DFT results

Formula	Symmetry	Case	Theory	Result
Ti2RhIrAs2	Pm	missing titanium atom, crystallographic site 1a located at 0, 0, 0	r2SCAN with HSE06 band edges	relaxation energy (electron capture at charge -3) 0.14 eV; mean phonon energy (electron capture at charge -3) 28 meV
Ag2CdO4	I4_1/a	antisite silver on the cadmium sublattice	r2SCAN with HSE06 band edges	relaxation energy (electron capture at charge +1) 0.24 eV; mean phonon energy (electron capture at charge +1) 35 meV; lower bound on the Huang Rhys factor (electron capture at charge +1) 6.9